Within r²SCAN+rVV10, AuSnS2 in R-3m is found to have a normalized first moment of the occupied S 3p projected density of states about EF of -4.25 eV.

Rb₄NaNp₃S₈ (rubidium sodium neptunium sulfide) in R3̄m was studied in r²SCAN+rVV10, where its normalized first moment of the occupied S 3p projected density of states about EF equals -2.67 eV.

CaAg2SnSe4 in Imma was studied in r2SCAN meta-GGA, where its normalized first moment of the occupied Se 4p projected density of states about EF equals -2.49 eV.

As₃GeLa₂Ni₄ in P4̄m2 was studied in r2SCAN meta-GGA, where its normalized first moment of the occupied Ge 4s projected density of states about EF equals -8.73 eV, its Ge 4p PDOS per atom integrated over occupied states equals 2.8, its normalized first moment of the occupied Ge 4p projected density of states about EF equals -3.52 eV, its As 4s PDOS per atom integrated over occupied states equals 1.5, its normalized first moment of the occupied As 4s projected density of states about EF equals -11.69 eV and its As 4p PDOS per atom integrated over occupied states equals 3.7.

GeSb₄Th₅ in I4/m was studied in r²SCAN+rVV10, where its normalized first moment of the occupied Ge 4p projected density of states about EF equals -2.06 eV, its Sb 5s PDOS per atom integrated over occupied states equals 1.4, its normalized first moment of the occupied Sb 5s projected density of states about EF equals -9.65 eV, its Sb 5p PDOS per atom integrated over occupied states equals 3.6 and its normalized first moment of the occupied Sb 5p projected density of states about EF equals -2.94 eV.

YGaI (yttrium gallium iodide) in P3̄m1 was studied in r²SCAN+rVV10, where its normalized first moment of the occupied I 5p projected density of states about EF equals -4.06 eV.

Within r2SCAN meta-GGA, Ge₂PS₃Y₆ in C2/m is found to have a normalized first moment of the occupied P 3p projected density of states about EF of -3.11 eV, a S 3p PDOS per atom integrated over occupied states of 4.7 and a normalized first moment of the occupied S 3p projected density of states about EF of -4.81 eV.

plutonium diantimonide (PuSb₂) in Cmce was studied in r²SCAN+rVV10, where its normalized first moment of the occupied Sb 5p projected density of states about EF equals -2.50 eV.